Computed values

## URuH$_5$ (space group Immm, orthorhombic)
r²SCAN results
magnetic moment per atom: 0.00 μ_B/atom

## Ta$_5$Mo$_4$Co, (110)-oriented film, about 9 Å thick, with Ru for the outermost Co
BEEF-vdW results
magnetic moment per atom: 0.06 μ_B/atom

## Ru$_2$Co$_5$ (0001) (space group R$\bar{3}$m, rhombohedral), 14.2 Å film
AM05 results
magnetic moment per atom: 1.14 μ_B/atom

## VPt$_2$SSe$_5$ (space group P3m1, trigonal), spins alternating (10-10) planes
rVV10 results
magnetic moment per atom: 0.00 μ_B/atom